Computed values

| crystal | space group | functional | result |
|---|---|---|---|
| Y$_8$Mg | Fmmm | r²SCAN | unit-cell volume (Z = 4) 1174 Å³ |
| AlO | P4$_1$2$_1$2 | LDA | unit-cell volume (Z = 8) 239.4 Å³; volume per atom 14.96 Å³ |
| RuPt | R-3m | r²SCAN | unit-cell volume (hexagonal axes) 173.4 Å³; number of atoms in the cell 12; volume per atom 14.45 Å³ |
| In$_8$Se$_5$S$_3$ | Cm | r2SCAN+D3(BJ) | unit-cell volume 913.2 Å³; number of formula units Z 2 |
| pyrite-type PtBi$_2$ | Pa$\bar{3}$ | r2SCAN+rVV10 | unit-cell volume (12 atoms) 305.4 Å³ |
| Cs2InPaO5 | Imma | r²SCAN | unit-cell volume 684.7 Å³; number of formula units Z 4 |
| LiSb3O4Cl2 | Amm2 | vdW-DF3-opt2 | unit-cell volume 329.4 Å³; number of formula units Z 2; volume per atom 16.47 Å³ |
| RaP8 | P-1 | r²SCAN | unit-cell volume (18 atoms) 418.9 Å³ |
| HgAl4As4Se | R3m | HSE | unit-cell volume (hexagonal axes) 719.2 Å³; number of formula units Z 3 |
| NbGe | P2$_1$3 | r²SCAN | unit-cell volume 135.4 Å³; number of formula units Z 4 |
| Ag$_2$GaBSe$_4$ | I$\bar{4}$ | HSE | unit-cell volume 353.0 Å³; number of formula units Z 2 |
| Mn2IrGe | I4/mmm | r²SCAN | unit-cell volume (Z = 2) 113.2 Å³ |